Computed values

Al2InGa3N3P3 (space group P31m) / DFT (LDA) / unit cell volume 186.4 Å³ / number of formula units Z 1
In2Si2S5O (space group Cm) / SevenNet-l3i5 (machine-learned potential) / unit cell volume (20 atoms) 419.4 Å³
BaCdZnSb2 (space group Pnma) / HSE06+D3 / cell volume V 561.4 Å³ / number of formula units Z 4
Ni6MnFe5 (space group Cm) / SevenNet-0 (machine-learned potential) / unit-cell volume (24 atoms) 266.3 Å³
VNiPd6 (space group Pm) / DFT (r2SCAN) / cell volume V (Z = 1) 115.0 Å³ / volume per atom 14.37 Å³
L12 Pt3Pb / vdW-DF2 / volume of the conventional unit cell 79.37 Å³ / number of formula units Z 1
purple gold (Al2Au) / rSCAN / unit cell volume (12 atoms) 216.7 Å³ / volume per atom 18.06 Å³
magnesite (magnesium carbonate) / r2SCANh / volume of the unit cell (hexagonal axes, 30 atoms) 276.3 Å³
YRhNi (space group Imma) / DFT (PBEsol) / cell volume V (12 atoms) 191.4 Å³
Nb2Mo (space group P-3m1) / DFT (PBEsol) / conventional cell volume 49.86 Å³ / number of atoms in the cell 3
TiCo2Si6 (space group P-3m1) / PET-OMat-S (machine-learned potential) / unit cell volume (Z = 1) 127.3 Å³ / volume per atom 14.14 Å³
magnesium tetraphosphide (space group P21/c) / DFT (r2SCAN) / unit cell volume 197.4 Å³ / number of atoms in the cell 10
CaMg2Au2 (space group I4/mmm) / vdW-DF2 / unit-cell volume 241.9 Å³ / number of atoms in the cell 10
ZrCuGe (space group Pnma) / DFT (PBEsol) / unit-cell volume 189.1 Å³ / number of formula units Z 4 / volume per atom 15.76 Å³
Cs2AgLaCl6 (space group Fm-3m) / RPBE / cell volume (Z = 4) 1427 Å³ / volume per atom 35.67 Å³
tellurium(II) oxide (space group P21) / r2SCAN+rVV10 / volume of the unit cell (Z = 8) 350.1 Å³